{"compound": "tetragonal Ti2SrPbO6", "space_group": "P4/mmm", "method": "SevenNet-0 (machine-learned potential)", "volume of the conventional unit cell (Z = 1) [Å³]": 123.9}
{"compound": "double perovskite CaSr2TeO6", "method": "r2SCAN+rVV10", "volume of the conventional unit cell (20 atoms) [Å³]": 276.0, "volume per atom [Å³]": 13.80}
{"compound": "trigonal TiNi", "space_group": "P-3", "method": "r2SCAN", "volume of the conventional unit cell (18 atoms) [Å³]": 240.0}
{"compound": "β-cristobalite SiO2", "space_group": "I-42d", "method": "PET-OMAD-S (machine-learned potential)", "volume of the conventional unit cell [Å³]": 182.9, "number of formula units Z": 4}
{"compound": "Ta3NbV2N6", "space_group": "P321", "method": "PBEsol", "volume of the conventional unit cell [Å³]": 126.5, "number of atoms in the cell": 12, "volume per atom [Å³]": 10.55}
{"compound": "trigonal Zn4PbMgTe6", "space_group": "P3m1", "method": "r2SCAN", "volume of the conventional unit cell (12 atoms) [Å³]": 383.3, "volume per atom [Å³]": 31.94}
{"compound": "GeS", "space_group": "P63/mmc", "method": "PBE", "volume of the conventional unit cell (Z = 2) [Å³]": 82.66}
{"compound": "monoclinic GeSi3", "space_group": "C2", "method": "PBE", "volume of the conventional unit cell [Å³]": 359.2, "number of atoms in the cell": 16}
{"compound": "cubic AlIrNbLi", "space_group": "F-43m", "method": "r2SCAN", "volume of the conventional unit cell [Å³]": 231.4, "number of formula units Z": 4, "volume per atom [Å³]": 14.46}
{"compound": "cubic GdBa", "space_group": "Pm-3m", "method": "LDA", "volume of the conventional unit cell (Z = 1) [Å³]": 77.03}
{"compound": "tetragonal MoSrO4", "method": "PET-MAD-S 1.6 (machine-learned potential)", "volume of the conventional unit cell (Z = 4) [Å³]": 350.4}
{"compound": "orthorhombic CoLiB4", "space_group": "Cmmm", "method": "r2SCAN", "volume of the conventional unit cell (Z = 4) [Å³]": 194.2, "volume per atom [Å³]": 8.090}
{"compound": "cubic ZrSiO4", "space_group": "F-43m", "method": "PET-MAD-S 1.6 (machine-learned potential)", "volume of the conventional unit cell [Å³]": 556.2, "number of formula units Z": 4}
{"compound": "tetragonal Ga8InCd3", "space_group": "P-4m2", "method": "r2SCAN", "volume of the conventional unit cell (Z = 1) [Å³]": 246.8, "volume per atom [Å³]": 20.57}
{"compound": "Sc2InSe", "space_group": "R-3m", "method": "PBEsol", "volume of the conventional unit cell (hexagonal axes) [Å³]": 260.5, "number of formula units Z": 3}
{"compound": "trigonal NiCo2Nb3Si3", "space_group": "P3m1", "method": "PBEsol", "volume of the conventional unit cell (Z = 1) [Å³]": 133.7}
{"compound": "tetragonal W4Ta3Hf", "space_group": "P4/mmm", "method": "r2SCAN", "volume of the conventional unit cell [Å³]": 137.4, "number of formula units Z": 1, "volume per atom [Å³]": 17.18}
{"compound": "CrNbN2", "space_group": "R-3m", "method": "r2SCAN", "remark": "doubtful: it relaxed to a cell whose proportions differ from the given one's by over 8%", "volume of the conventional unit cell (hexagonal axes, 12 atoms) [Å³]": 118.8}
{"compound": "cubic AlLuF6", "space_group": "Fm-3m", "method": "r2SCAN0", "volume of the conventional unit cell (32 atoms) [Å³]": 480.3}
{"compound": "monoclinic Cd2Cu2Ba2O5", "space_group": "C2/m", "method": "GAM", "volume of the conventional unit cell (Z = 2) [Å³]": 368.9, "volume per atom [Å³]": 16.77}
{"compound": "hexagonal GaCr2C", "space_group": "P63/mmc", "method": "OFR2", "volume of the conventional unit cell [Å³]": 86.72, "number of atoms in the cell": 8}
{"compound": "monoclinic BiBr", "space_group": "C2/m", "method": "vdW-DF-cx", "volume of the conventional unit cell (16 atoms) [Å³]": 542.7}
{"compound": "rhombohedral Zn3Cd2S4Te", "space_group": "R3m", "method": "PBE", "volume of the conventional unit cell (hexagonal axes) [Å³]": 725.7, "number of formula units Z": 3}
{"compound": "rhombohedral Sb3Te2", "space_group": "R-3m", "method": "r2SCAN+rVV10", "volume of the conventional unit cell (hexagonal axes, 15 atoms) [Å³]": 457.3}
{"compound": "Ca5Pb9MnSi9O33", "space_group": "P-6", "method": "r2SCAN+U", "volume of the conventional unit cell [Å³]": 850.4, "number of atoms in the cell": 57}
{"compound": "tetragonal BiCa4TeSBr", "space_group": "I-4m2", "method": "BEEF-vdW", "volume of the conventional unit cell (16 atoms) [Å³]": 495.5}
{"compound": "cubic Pb2AlPS6", "space_group": "Fm-3m", "method": "PBEsol", "volume of the conventional unit cell [Å³]": 783.5, "number of atoms in the cell": 40}
{"compound": "hexagonal PdMg5", "space_group": "P-62m", "method": "r2SCAN", "volume of the conventional unit cell (Z = 1) [Å³]": 116.6}
{"compound": "LaPdSbO6", "space_group": "P312", "method": "r2SCAN", "volume of the conventional unit cell (9 atoms) [Å³]": 124.2, "volume per atom [Å³]": 13.80}
{"compound": "trigonal Cd6Se5Te", "space_group": "P3m1", "method": "PBEsol", "volume of the conventional unit cell [Å³]": 349.2, "number of formula units Z": 1}
{"compound": "orthorhombic Bi2CuLa", "space_group": "Cmcm", "method": "r2SCAN", "volume of the conventional unit cell [Å³]": 468.2, "number of formula units Z": 4}
{"compound": "monoclinic V3KO5", "space_group": "P21", "method": "r2SCAN+U", "volume of the conventional unit cell [Å³]": 215.3, "number of formula units Z": 2}